First-principles data

AgGaC4P2N2 in Cmm2, orthorhombic / DFT-r2SCAN / minimum optical phonon frequency ω_min at the Γ point (imaginary modes negative) -28.83 cm⁻¹ / average high-frequency dielectric constant 2.697 / zero-frequency electronic refractive index (directional average) 1.642
Bi-I, -1.6% biaxial strain parallel to (11-20) / DFT (LDA) / minimum optical phonon frequency ω_min at the Γ point (imaginary modes negative) 55.74 cm⁻¹